Simulation summary

We ran PBE on Li6SiWTe8 (P-42m) and found that its unit-cell volume (Z = 1) is 584.2 Å³ and its volume per atom is 36.51 Å³.
We ran MACE-MPA-0 (machine-learned potential) on VRuN (I-4m2) and found that its volume of the conventional unit cell is 130.0 Å³ and its number of atoms in the cell is 12.